Calculated properties

compound	space group	case	theory	remark	lowest stable charge [e]
wurtzite GaN	P63mc	vacancy of Ga next to interstitial F	hybrid DFT (HSE06)	v_Ga–F_i(-4) may not be converged; v_Ga–F_i can rearrange into a lower defect; shallow levels aren't counted	-4